Computed values

Crystal; Space group; Method; Result
NaLa2PaSe6; R3; r²SCAN+rVV10; "nearest neighbours (Pa–Se) 2.77 Å; nearest neighbours (Na–Se) 2.90 Å; nearest neighbours (La–Se) 2.96 Å"
TlCuTiSe3; No. 11; r²SCAN; "nearest neighbours (Cu–Se) 2.39 Å; nearest neighbours (Ti–Se) 2.49 Å; nearest neighbours (Tl–Se) 3.21 Å"
TbZnSn2; No. 129; r²SCAN; "nearest neighbours (Zn–Sn) 2.79 Å; nearest neighbours (Sn–Sn) 3.06 Å; nearest neighbours (Tb–Sn) 3.14 Å"
Zr5Fe4Ru; No. 123; r²SCAN; "nearest neighbours (Zr–Fe) 2.76 Å; nearest neighbours (Zr–Ru) 2.81 Å"